Compound	Symmetry	Case	Theory	Unpaired-spin count for q = 0	Unpaired-spin count for q = -1
BiSbTe3	P2/m	Cr on Bi's site	r²SCAN+rVV10 with HSE06 band edges	3	4